- K₂Fe₂AlGaH₁₂ (C2): r2SCAN cell volume 374.2 Å³, number of formula units Z 2